Simulation summary

crystal  symmetry  case  functional  remark  result  lab value
Y3Ag2Ga9  Immm  -  r2SCAN  -  energy above hull 16 meV/atom; cohesive energy 3.61 eV/atom; states at Fermi level 0.41 per eV per atom; unenhanced Sommerfeld coefficient 13.6 mJ/(mol K²); density 6.97 g/cm³  -
Sc2TiTe4  Cmmm  -  PBEsol+DMFT  -  electronic heat capacity coefficient γ 36.470 mJ/(mol K²)  -
a-Fe51Co35Ta14  -  -  r2SCAN  a learned potential made the glass; some cells are partly ordered  vibrational entropy at 300 K 3.73 k_B per atom; zero-point energy 34.9 meV/atom  -
AgCo4Ni3  P3m1  -  PBEsol+DMFT  -  electronic heat capacity coefficient γ 90.72 mJ/(mol K²)  -
Zn2VO4  Imma  -  harmonic phonons (r²SCAN, with PBEsol+U's Born charges)  -  vibrational entropy at 298 K by r2SCAN 137.9 J/(mol K); harmonic heat capacity at 298 K by r2SCAN 136.5 J/(mol K); highest phonon at Γ without the LO shift by r2SCAN 692 cm⁻¹; most imaginary phonon (negative, or 0 if there is none) by r2SCAN 0 cm⁻¹; lowest optical phonon at Γ (negative if imaginary) by r2SCAN 86 cm⁻¹; mean phonon frequency by r2SCAN 341 cm⁻¹  -
amorphous La50Ni44P6  -  -  r2SCAN  a learned potential made the glass  vibrational entropy at 300 K 5.53 k_B per atom; zero-point energy 19.6 meV/atom  -
Nb3B4  Immm  -  r²SCAN, harmonic, at constant volume  -  harmonic heat capacity at 298 K by r2SCAN 121.1 J/(mol K)  -
Ba3LaHf2O9  P-3m1  -  r2SCAN  -  energy above hull 118 meV/atom; cohesive energy 6.55 eV/atom; states at Fermi level 0.61 per eV per atom; unenhanced Sommerfeld coefficient 21.8 mJ/(mol K²); density 7.17 g/cm³; formation energy with spin-orbit coupling -3.331 eV/atom  -
BaCa2Si6  R-3  -  PBEsol  -  mean linear thermal expansion coefficient at 300 K 10.61 10⁻⁶/K; mean Grüneisen parameter at 300 K 1.119; heat capacity at constant pressure at 300 K 204.75 J/(mol K); entropy at 298.15 K 257.04 J/(mol K)  -
Rh2AuIn  P4/mmm  -  r2SCAN  -  energy above hull 82 meV/atom; cohesive energy 4.36 eV/atom; states at Fermi level 0.66 per eV per atom; unenhanced Sommerfeld coefficient 6.24 mJ/(mol K²); density 13.41 g/cm³; formation energy with spin-orbit coupling -0.196 eV/atom  -
VOF3  P21/c  -  r²SCAN+rVV10  -  isochoric heat capacity (50 K) 15.0 J/(mol K); isochoric heat capacity (100 K) 42.5 J/(mol K); isochoric heat capacity (200 K) 76.5 J/(mol K); isochoric heat capacity (298 K) 93.5 J/(mol K); isochoric heat capacity (600 K) 114.0 J/(mol K); isochoric heat capacity (1000 K) 120.5 J/(mol K)  -
TlTi2(PO4)3  R-3c  -  r2SCAN  -  vibrational entropy (50 K) 38 J/(mol K); vibrational entropy (100 K) 97 J/(mol K); vibrational entropy (200 K) 220 J/(mol K); vibrational entropy (298 K) 326 J/(mol K); vibrational entropy (600 K) 569 J/(mol K); vibrational entropy (1000 K) 778 J/(mol K)  -
Ir5Sn7  I4mm  -  r2SCAN  -  vibrational entropy (50 K) 59 J/(mol K); vibrational entropy (100 K) 179 J/(mol K); vibrational entropy (200 K) 354 J/(mol K); vibrational entropy (298 K) 467 J/(mol K); vibrational entropy (600 K) 672 J/(mol K); vibrational entropy (1000 K) 823 J/(mol K)  -
ZrTiCo2  P4/mmm  P4/mmm order with 33% unlike pairs  PBEsol+DMFT  doubtful: the result may owe much to the strain of another method's geometry  electronic heat capacity coefficient γ 12.724 mJ/(mol K²)  -
Nb2Ge  Pnma  -  r2SCAN  -  energy above hull 0.0 meV/atom; cohesive energy 6.09 eV/atom; states at Fermi level 0.37 per eV per atom; unenhanced Sommerfeld coefficient 2.61 mJ/(mol K²); density 8.36 g/cm³  -
InGa4Bi  F-43m  -  r2SCAN  -  energy above hull 218 meV/atom; cohesive energy 2.48 eV/atom; states at Fermi level 0.50 per eV per atom; unenhanced Sommerfeld coefficient 7.08 mJ/(mol K²); density 7.60 g/cm³; formation energy with spin-orbit coupling 0.185 eV/atom  -
Pd3CuAl  Cmcm  -  r2SCAN  -  energy above hull 3 meV/atom; cohesive energy 4.52 eV/atom; states at Fermi level 0.27 per eV per atom; unenhanced Sommerfeld coefficient 3.15 mJ/(mol K²); density 9.84 g/cm³  -
CaSc3S4  Cmmm  -  r2SCAN  -  energy above hull 52 meV/atom; cohesive energy 5.40 eV/atom; states at Fermi level 0.48 per eV per atom; unenhanced Sommerfeld coefficient 9.04 mJ/(mol K²); density 3.36 g/cm³  -
ZrNi9Zn2  R-3m  -  r2SCAN  -  energy above hull 95 meV/atom; cohesive energy 4.36 eV/atom; states at Fermi level 0.78 per eV per atom; unenhanced Sommerfeld coefficient 22.2 mJ/(mol K²); density 8.56 g/cm³  -
Y6Ru2Al  Immm  -  r2SCAN  -  energy above hull 22 meV/atom; cohesive energy 4.89 eV/atom; states at Fermi level 0.86 per eV per atom; unenhanced Sommerfeld coefficient 18.18 mJ/(mol K²); density 5.50 g/cm³  -
SrS4O13  C2/c  -  r2SCAN  -  vibrational entropy (50 K) 40 J/(mol K); vibrational entropy (100 K) 113 J/(mol K); vibrational entropy (200 K) 239 J/(mol K); vibrational entropy (298 K) 342 J/(mol K); vibrational entropy (600 K) 576 J/(mol K); vibrational entropy (1000 K) 781 J/(mol K)  -
Co2N  -  (100) film, about 8 Å thick, with Zn for the outermost Co  PBEsol+DMFT  -  electronic heat capacity coefficient γ 14.001 mJ/(mol K²)  -
β-Ti3Au  -  -  PET-OMAD-S (machine-learned potential)  -  lowest optical phonon at the zone centre (negative if imaginary) 106.0 cm⁻¹; mean linear thermal expansion coefficient at 300 K 10.24 10⁻⁶/K; mean Grüneisen parameter at 300 K 1.708; heat capacity at constant pressure at 300 K 95.08 J/(mol K); entropy at 298.15 K 125.84 J/(mol K)  -
Fe2B  I4/mcm  at 4.5 GPa  PBEsol+DMFT  -  electronic heat capacity coefficient γ 33.69 mJ/(mol K²)  Fe2B (I4/mcm) at ambient pressure: Sommerfeld coefficient = 10.641 mJ/(mol K²)
Sr4MgPd  C2/c  -  r2SCAN  -  energy above hull 73 meV/atom; cohesive energy 2.37 eV/atom; states at Fermi level 0.80 per eV per atom; unenhanced Sommerfeld coefficient 11.22 mJ/(mol K²); density 3.37 g/cm³  -
Co3Ge7  Im-3m  -  r2SCAN  -  energy above hull 102 meV/atom; cohesive energy 4.09 eV/atom; states at Fermi level 0.17 per eV per atom; unenhanced Sommerfeld coefficient 4.1 mJ/(mol K²); density 7.90 g/cm³  -
GaAlN2  Pmc21  -  r2SCAN  -  isochoric heat capacity (50 K) 4.4 J/(mol K); isochoric heat capacity (100 K) 18.4 J/(mol K); isochoric heat capacity (200 K) 45.2 J/(mol K); isochoric heat capacity (298 K) 64.8 J/(mol K); isochoric heat capacity (600 K) 88.0 J/(mol K); isochoric heat capacity (1000 K) 95.2 J/(mol K)  -
MnNiPt6  P4/mmm  -  r2SCAN  -  energy above hull 15 meV/atom; cohesive energy 5.54 eV/atom; states at Fermi level 0.91 per eV per atom; unenhanced Sommerfeld coefficient 17.04 mJ/(mol K²); density 18.21 g/cm³; formation energy with spin-orbit coupling -0.278 eV/atom  -
BaAl2ZrO6  P-1  -  PET-MAD, harmonic, at constant volume, on a structure that the potential relaxed and DFT didn't  -  harmonic heat capacity at 298 K by a learned potential 182 J/(mol K)  -
Ni2RhPdGe2  P4mm  -  r2SCAN  -  energy above hull 0.0 meV/atom; cohesive energy 4.87 eV/atom; states at Fermi level 0.36 per eV per atom; unenhanced Sommerfeld coefficient 5.16 mJ/(mol K²); density 9.92 g/cm³  -
La5In4Ge  P4/mmm  -  r2SCAN  -  energy above hull 61 meV/atom; cohesive energy 3.99 eV/atom; states at Fermi level 0.49 per eV per atom; unenhanced Sommerfeld coefficient 11.6 mJ/(mol K²); density 6.81 g/cm³  -
Ba2AgZn3In4  P-4m2  -  r2SCAN  -  energy above hull 55 meV/atom; cohesive energy 2.48 eV/atom; states at Fermi level 0.46 per eV per atom; unenhanced Sommerfeld coefficient 10.9 mJ/(mol K²); density 6.65 g/cm³  -